First-principles data

r2SCAN+U gives FePdSbO6 in P-31c (temperature: 300 K) a cubic forces at classical thermal displacements percent of harmonic of 13, a four phonon percent of heat carrying phonons scattering of 4 and a tunnelling percent of conductivity of 3.
r2SCAN with spin–orbit coupling predicts that electrons in Ti3Sn2O10 in Cmm2 has a Seebeck coefficient at 300 K (doping 1e+18 per cm³) of -517 μV/K, a Seebeck coefficient at 300 K (doping 1e+19 per cm³) of -321 μV/K, a Seebeck coefficient at 300 K (doping 1e+20 per cm³) of -143 μV/K and a Seebeck coefficient at 300 K (doping 1e+21 per cm³) of -50 μV/K.
r2SCAN+D3(BJ) gives C6H6BFO2 in P2_1/c (-1% biaxial strain parallel to (010)) (remark: doubtful) a mean electron mass of 2.84 electron masses.
GGA-PBEsol gives In2GaAs2P in Cm a lowest optical phonon at the zone centre (negative if imaginary) of 56.84 cm⁻¹, a mean lattice thermal conductivity at 300 K of 18.11 W/(m K) and a mean lattice thermal conductivity at 300 K with a single isotope of each element of 18.18 W/(m K).
HSE06+D3 gives CSe2 in Cmce a highest vibration at Γ, without the longitudinal shift, in HSE06 of 1325 cm⁻¹, a scattering efficiency of the strongest Raman line above 50 cm⁻¹ in HSE06 of 9107.9 10⁻⁹ per cm and steradian, a share of the strongest Raman line in the spectrum's area, in HSE06 of 65 %, a scattering efficiency of all the Raman lines above 50 cm⁻¹, longitudinal ones aside, in HSE06 of 13961.6 10⁻⁹ per cm and steradian and a frequency of the strongest Raman line in HSE06 of 53 cm⁻¹.
OFR2 predicts that RbTlIn2Cl4 in P2/m ((010) biaxial strain, ε_∥ = +3.6%, ε_⊥ = 0) has an energy relative to the unstrained cell of 9.262 meV/atom and a mean in-plane stress, positive in tension of 1.520 GPa.
r²SCAN predicts that LiSi3BO8 in P-4 has a net moment of 0.00 μB per atom.
HSE06 with spin–orbit coupling gives Cu2HgSnSe2S2 in Fmm2 a undoped conductivity over relaxation time (300 K) of 3.4e-05 ×10¹⁸ per Ω m s, a undoped conductivity over relaxation time (600 K) of 0.020 ×10¹⁸ per Ω m s and a undoped conductivity over relaxation time (900 K) of 0.22 ×10¹⁸ per Ω m s.
r2SCAN+rVV10 predicts that CsPuSeF2 in Cmcm has a magnetisation of 0.46 T and a spin polarisation at Fermi level of 100 %.
r²SCAN predicts that Lu5Y3O12 in I2_12_12_1 has a volume of 14.3 Å³ per atom.
r2SCAN with spin–orbit coupling gives holes in Er2O2S in P-3m1 a Seebeck coefficient at 300 K (doping 1e+18 per cm³) of 563 μV/K, a Seebeck coefficient at 300 K (doping 1e+19 per cm³) of 367 μV/K, a Seebeck coefficient at 300 K (doping 1e+20 per cm³) of 190 μV/K and a Seebeck coefficient at 300 K (doping 1e+21 per cm³) of 66 μV/K.
r2SCAN+U gives BiNiO3 in R3 (temperature: 300 K) a frequency below which heat is carried (50%) of 46 cm-1 and a frequency below which heat is carried (90%) of 84 cm-1.